Crystal	Symmetry	Functional	Remark	Result
BaZnAsF	P4/nmm	HSE06 + SOC	-	undoped carriers of each sign (600 K) 5.9e+15 per cm³; undoped carriers of each sign (900 K) 2.1e+17 per cm³
NbRuP	#62	HSE06 + SOC	-	undoped carriers of each sign (300 K) 7.3e+20 per cm³; undoped carriers of each sign (600 K) 8.1e+20 per cm³; undoped carriers of each sign (900 K) 9.6e+20 per cm³
Na$_{3}$As	#194	HSE06 + SOC	-	undoped carriers of each sign (600 K) 3.3e+16 per cm³; undoped carriers of each sign (900 K) 6e+17 per cm³
C$_{9}$H$_{9}$Br$_{2}$CuN$_{2}$	#12	HSE06 + SOC	The electrons are so heavy that they may hop rather than move in bands, which the calculation assumes	undoped carriers of each sign (600 K) 1.5e+16 per cm³; undoped carriers of each sign (900 K) 9.7e+17 per cm³
BaLaCuSe$_{2}$S	#63	r2SCAN + SOC	-	undoped carriers of each sign (900 K) 2.4e+16 per cm³
CaMg2P2	P-3m1	r2SCAN + SOC	-	undoped carriers of each sign (900 K) 2.1e+15 per cm³
SmCdGa	P-62m	r2SCAN + SOC	The undoped crystal's own electrons and holes change the coefficient by 10 μV/K or more up to 10²⁰ per cm³ at 300 K, up to 10²¹ at 600 K and up to 10²¹ at 900 K, and the second set's often at heavier doping and lower temperature too. Those values, of which some even have their sign reversed, hang on the overlap, and on giving electrons and holes the same relaxation time. r2SCAN can close a real gap. In the DFT code and without spin-orbit coupling, HSE06 gives these bands no gap	undoped carriers of each sign (300 K) 2.8e+20 per cm³; undoped carriers of each sign (600 K) 3.3e+20 per cm³; undoped carriers of each sign (900 K) 4.4e+20 per cm³
monoclinic GeP	C2/m	r2SCAN + SOC	The undoped crystal's own electrons and holes change the coefficient by 10 μV/K or more up to 10¹⁹ per cm³ at 900 K, and the second set's often at heavier doping and lower temperature too. Those values hang on the gap, and on giving electrons and holes the same relaxation time. r2SCAN usually makes a gap too narrow. HSE06 gives these bands a gap of 1.10 eV	undoped carriers of each sign (600 K) 5.6e+16 per cm³; undoped carriers of each sign (900 K) 1.3e+18 per cm³
SnO	#64	r2SCAN + SOC	-	undoped carriers of each sign (900 K) 4.6e+15 per cm³
K$_{2}$AgSb	#63	HSE06 + SOC	-	undoped carriers of each sign (900 K) 4.5e+15 per cm³
InMo$_{3}$Se$_{3}$	#176	HSE06 + SOC	-	undoped carriers of each sign (300 K) 4.5e+19 per cm³; undoped carriers of each sign (600 K) 6.5e+19 per cm³; undoped carriers of each sign (900 K) 9.1e+19 per cm³
Ca$_{5}$P$_{3}$F	#193	r2SCAN + SOC	-	undoped carriers of each sign (600 K) 3.9e+15 per cm³; undoped carriers of each sign (900 K) 1.9e+17 per cm³
PrAuSn	#186	r2SCAN + SOC	The undoped crystal's own electrons and holes change the coefficient by 10 μV/K or more up to 10²⁰ per cm³ at 300 K, up to 10²⁰ at 600 K and up to 10²⁰ at 900 K, and the second set's often at heavier doping and lower temperature too. Those values, of which some even have their sign reversed, hang on the overlap, and on giving electrons and holes the same relaxation time. r2SCAN can close a real gap. In the DFT code and without spin-orbit coupling, HSE06 gives these bands no gap	undoped carriers of each sign (300 K) 2.1e+20 per cm³; undoped carriers of each sign (600 K) 2.5e+20 per cm³; undoped carriers of each sign (900 K) 3.1e+20 per cm³
CuInSeS	#24	r2SCAN + SOC	The undoped crystal's own electrons and holes change the coefficient by 10 μV/K or more up to 10¹⁸ per cm³ at 300 K, up to 10¹⁹ at 600 K and up to 10²⁰ at 900 K, and the second set's often at heavier doping and lower temperature too. Those values, of which some even have their sign reversed, hang on the gap, and on giving electrons and holes the same relaxation time. r2SCAN usually makes a gap too narrow. HSE06 gives these bands a gap of 0.97 eV	undoped carriers of each sign (300 K) 7.8e+16 per cm³; undoped carriers of each sign (600 K) 1.8e+18 per cm³; undoped carriers of each sign (900 K) 7.5e+18 per cm³
CuCdGaS$_{3}$	#8	HSE06 + SOC	-	undoped carriers of each sign (900 K) 6.7e+15 per cm³
GeAs2Te4	R-3m	HSE06 + SOC	-	undoped carriers of each sign (300 K) 1.9e+16 per cm³; undoped carriers of each sign (600 K) 1.9e+18 per cm³; undoped carriers of each sign (900 K) 1.3e+19 per cm³
half-Heusler HfPdSn	#216	HSE06 + SOC	-	undoped carriers of each sign (300 K) 8.3e+14 per cm³; undoped carriers of each sign (600 K) 5.5e+17 per cm³; undoped carriers of each sign (900 K) 6.2e+18 per cm³
CdI2-type HfSe$_{2}$	-	HSE06 + SOC	-	undoped carriers of each sign (600 K) 8.5e+15 per cm³; undoped carriers of each sign (900 K) 3.9e+17 per cm³
Ag3AsO4	R3c	HSE06 + SOC	-	undoped carriers of each sign (900 K) 2.9e+16 per cm³
NaBaBi	#189	HSE06 + SOC	-	undoped carriers of each sign (300 K) 1.6e+14 per cm³; undoped carriers of each sign (600 K) 6.6e+16 per cm³; undoped carriers of each sign (900 K) 8e+17 per cm³
PtTi$_{3}$S$_{8}$	#166	HSE06 + SOC	-	undoped carriers of each sign (600 K) 5.1e+16 per cm³; undoped carriers of each sign (900 K) 1.4e+18 per cm³
MgPt3O6	Cmmm	r2SCAN + SOC	The undoped crystal's own electrons and holes change the coefficient by 10 μV/K or more up to 10¹⁹ per cm³ at 600 K and up to 10²⁰ at 900 K, and the second set's often at heavier doping and lower temperature too. Those values hang on the gap, and on giving electrons and holes the same relaxation time. r2SCAN usually makes a gap too narrow. HSE06 gives these bands a gap of 1.21 eV	undoped carriers of each sign (300 K) 2.2e+16 per cm³; undoped carriers of each sign (600 K) 6.5e+18 per cm³; undoped carriers of each sign (900 K) 4.9e+19 per cm³
YN	P63/mmc	r2SCAN + SOC	-	undoped carriers of each sign (600 K) 8e+14 per cm³; undoped carriers of each sign (900 K) 5.7e+16 per cm³
Ag$_{2}$Bi$_{2}$O$_{2}$SeS	#99	r2SCAN + SOC	The undoped crystal's own electrons and holes change the coefficient by 10 μV/K or more up to 10¹⁸ per cm³ at 600 K and up to 10¹⁹ at 900 K, and the second set's often at heavier doping and lower temperature too. Those values, of which some even have their sign reversed, hang on the gap, and on giving electrons and holes the same relaxation time. r2SCAN usually makes a gap too narrow. HSE06 gives these bands a gap of 0.92 eV	undoped carriers of each sign (300 K) 2.8e+14 per cm³; undoped carriers of each sign (600 K) 2.2e+17 per cm³; undoped carriers of each sign (900 K) 3e+18 per cm³